Computed values

Task: estimate the r²SCAN result for TiTa3N6 (P63/mcm).
Answer: conventional cell volume (20 atoms) 236.8 Å³

Q: What does GGA-PBEsol give for Ru3Ga (I4/mmm)?
A: The conventional cell volume (8 atoms) is 108.0 Å³ and the volume per atom is 13.50 Å³.

Task: estimate the LAK result for C15 ZrMo2 (Fd-3m).
Answer: conventional cell volume 455.8 Å³ and number of formula units Z 8

Q: What does PBEsol+D3(BJ) give for rocksalt CdO?
A: The conventional cell volume (8 atoms) is 100.7 Å³.

Task: estimate the PET-OMAD-S (machine-learned potential) result for Nb2Al3 (Fdd2).
Answer: conventional cell volume 642.6 Å³, number of formula units Z 8 and volume per atom 16.07 Å³

Task: estimate the PBE+U result for KNb2VO8 (Pmmn).
Answer: conventional cell volume 375.6 Å³ and number of atoms in the cell 24

Q: What does PET-MAD-S 1.6+D3(BJ) (machine-learned potential) give for Ca2SeF2 (Fmmm)?
A: The conventional cell volume (20 atoms) is 347.5 Å³ and the volume per atom is 17.37 Å³.

Task: estimate the r²SCAN result for TiNi2Ga (P4/mmm).
Answer: conventional cell volume (Z = 1) 50.91 Å³ and volume per atom 12.73 Å³

Q: What does PET-OMat-S (machine-learned potential) give for Zn4SnSe4Te (R3m)?
A: The conventional cell volume (hexagonal axes, 30 atoms) is 907.1 Å³.

Task: estimate the r²SCAN+rVV10 result for BaTe2 (Pnma).
Answer: conventional cell volume 437.3 Å³ and number of formula units Z 4

Task: estimate the PET-OMat-S (machine-learned potential) result for B3 ZrC.
Answer: conventional cell volume 132.1 Å³, number of atoms in the cell 8 and volume per atom 16.52 Å³

Q: What does HSE06+D3 give for CsCuZrS3 (Cmcm)?
A: The conventional cell volume (Z = 4) is 542.2 Å³.

Q: What does HSE give for Ag2CuSbTe4 (I-42m)?
A: The conventional cell volume is 505.4 Å³, the number of formula units Z is 2 and the volume per atom is 31.58 Å³.

Q: What does GGA-PBE give for AuIn2Sn2 (C2/m)?
A: The conventional cell volume (10 atoms) is 256.9 Å³ and the volume per atom is 25.69 Å³.

Task: estimate the PET-OMAD-S (machine-learned potential) result for Ti3TaIr2 (Cmmm).
Answer: conventional cell volume (Z = 2) 181.3 Å³

Q: What does r²SCAN+rVV10 give for Sr3NbO5 (P4/mmm)?
A: The conventional cell volume is 138.8 Å³ and the number of formula units Z is 1.

Task: estimate the MACE-MPA-0 (machine-learned potential) result for BaTiSe3 (Amm2).
Answer: conventional cell volume 266.0 Å³ and number of atoms in the cell 10

Q: What does rigid-ion Morse (force field) give for BaSr2O3 (Immm)?
A: The conventional cell volume is 232.1 Å³, the number of atoms in the cell is 12 and the volume per atom is 19.34 Å³.

Q: What does GGA-PBE give for Ge (I4/mmm)?
A: The conventional cell volume is 208.0 Å³, the number of atoms in the cell is 8 and the volume per atom is 26.00 Å³.

Task: estimate the r²SCAN result for Na2AmS3 (C2/m).
Answer: conventional cell volume 550.8 Å³ and number of atoms in the cell 24

Q: What does rev-vdW-DF2 give for PtTaF6 (C2/m)?
A: The conventional cell volume is 243.3 Å³ and the number of formula units Z is 2.

Q: What does r²SCAN give for K2InSbI6 (R3)?
A: The conventional cell volume (hexagonal axes) is 1387 Å³ and the number of atoms in the cell is 30.

Q: What does PET-MAD-S 1.6 (machine-learned potential) give for BiPO4 (Cmmm)?
A: The conventional cell volume (12 atoms) is 139.7 Å³ and the volume per atom is 11.64 Å³.

Task: estimate the r²SCAN result for ZnGa2SnAs4 (I-4).
Answer: conventional cell volume 383.7 Å³ and number of formula units Z 2